DFT results

* Zr6IrSn (space group Pm-3, cubic): r²SCAN unscreened plasma energy of free electrons 3.19 eV, lowest plasmon 16.65 eV, plasmonic quality −ε1/ε2 at 633 nm 0.51, sunlight absorbed by an opaque piece 35 %, daylight through a 10 nm film 20 %, mean interband ε2 from 800 to 2500 nm 48
* SrLa4Co2 (space group P-1, triclinic): r²SCAN nearest neighbours (La–Co) 2.51 Å, nearest neighbours (Sr–La) 3.90 Å
* Cu2HgGeSeS3 (space group Cm, monoclinic): r²SCAN energy of the cheapest swap of two unlike atoms 0.31 eV
* CaBi6V4O20 (space group P-1, triclinic), Pb_{Bi} defect, 2i site, fractional coordinates 0.2, 0.71, 0.67, growth regime where this defect forms most readily: r2SCAN with HSE06 band edges formation energy with Fermi level in mid gap 0.33 eV
* Zr2Pd2AlBi (space group I-42d, tetragonal): r²SCAN distance to the next valence band 0.00 eV
* TaSbO4 (space group Pnna), Ta 4f core level, reference: tantalum, in space group 229: r²SCAN binding energy from the valence band top 23.82 eV, binding energy shift 2.22 eV, initial state part of the shift 0.55 eV, screening part of the shift 1.67 eV
* Ge(100)/TiNi2Ga interface: r2SCAN with HSE06 band edges (remark: this method failed its lab check) electron barrier 0.30 eV, hole barrier 0.35 eV
* Y3CoGa3Si2 (space group P-62m, hexagonal): r²SCAN field gradient Vzz (Ga) -8.36 ×10²¹ V/m², field gradient's asymmetry (Ga) 0.04, quadrupole coupling size (Ga) 34.6 MHz, highest NQR line (Ga) 17.3 MHz, field gradient Vzz (Si) -4.27 ×10²¹ V/m², field gradient's asymmetry (Si) 0.00
* GaAs: HSEsol formation energy -0.45 eV/atom [observed: formation enthalpy -0.369 eV/atom (298 K)]
* Sc8P3S4 (space group C2/m, monoclinic): r²SCAN permittivity at 633 nm (ε1) 0.14, permittivity at 633 nm (ε2) 6.1
* EuMn2P2 (space group P-3m1, trigonal): PBEsol+U+SOC density of states within about 0.2 eV of the Fermi level 0.643 states/eV per atom, largest spin moment on one atom 6.607 μB, largest orbital moment on one atom, in size 0.123 μB
* ordered AlP0.4As0.4Sb0.2 (space group R3m, rhombohedral): optB88-vdW lowest optical phonon at the zone centre (negative if imaginary) 48.35 cm⁻¹